We ran PBE on Na6SbPS8 (space group P-4) and found that its unit cell volume (16 atoms) is 368.4 Å³ and its volume per atom is 23.03 Å³.
When La₂ZrS₅ (space group Pnma) is calculated with PBEsol, the unit cell volume (Z = 4) is 675.5 Å³.